Simulation summary

r2SCAN meta-GGA predicts that Ba2SeH2 [I4/mmm] (biaxially strained by -0.5% in the (100) plane) has a lowest optical phonon at the zone centre (negative if imaginary) of 72.92 cm⁻¹.
r2SCAN meta-GGA gives Mn2Fr2BrCl5 [Amm2] (remark: not the ground state) a lowest optical phonon at the zone centre (negative if imaginary) of 25.95 cm⁻¹.
rVV10 gives ordered SnS1.5Te0.5 [Pmn21] a lowest optical phonon at the zone centre (negative if imaginary) of 13.80 cm⁻¹.
r2SCAN meta-GGA gives ordered Ta0.5Nb1.5Sn [Amm2] a lowest optical phonon at the zone centre (negative if imaginary) of 96.87 cm⁻¹.
r²SCAN+D3(BJ) gives OsOCl2 [Immm] a lowest optical phonon at the zone centre (negative if imaginary) of 143.9 cm⁻¹.
HSE06 hybrid DFT predicts that ordered Hf0.5Ti0.5Au [P4mm] (biaxially strained by -2.25% in the (001) plane) has a lowest optical phonon at the zone centre (negative if imaginary) of 105.0 cm⁻¹.
PET-MAD-S 1.6 (machine-learned potential) gives PdHf4 [I4/mmm] a lowest optical phonon at the zone centre (negative if imaginary) of 65.03 cm⁻¹.
GAM gives AuPt2Hf [P4/mmm] (same cell size and shape as HfPt2Ni) a lowest optical phonon at the zone centre (negative if imaginary) of 130.3 cm⁻¹.